DFT results

cubic GeC₇ [P4̄3m]; DFT-r2SCAN (remark: doubtful: it includes the strain energy of another functional's geometry); mixing energy relative to Ge and C in the Fd3̄m structure: 717.7 meV atom⁻¹